DFT results

| Formula | Symmetry | Method | Result |
|---|---|---|---|
| Sc2GaN3 | C2/m | PET-MAD-S 1.6 (machine-learned potential) | unit cell volume 258.4 Å³; number of formula units Z 4 |
| WAlGe | I4mm | MS-B86bl | unit cell volume (6 atoms) 90.12 Å³ |
| Au9MnHf2 | P4/mmm | PET-OMat-S (machine-learned potential) | unit cell volume (Z = 1) 219.7 Å³ |
| Mg6CdO7 | R-3m | MACE-MPA-0 (machine-learned potential) | unit cell volume (hexagonal axes) 428.1 Å³; number of formula units Z 3 |
| HgCdS2 | Pmn21 | DFT-r2SCAN | unit cell volume 206.6 Å³; number of formula units Z 2; volume per atom 25.82 Å³ |
| Ga4In2O9 | P-1 | r²SCAN+rVV10 | unit cell volume (Z = 2) 348.0 Å³ |
| CdAu2La2 | P4/mbm | DFT-r2SCAN | unit cell volume 266.7 Å³; number of formula units Z 2; volume per atom 26.67 Å³ |
| AuBa2P | Fm-3m | DFT-r2SCAN | unit cell volume 489.3 Å³; number of formula units Z 4 |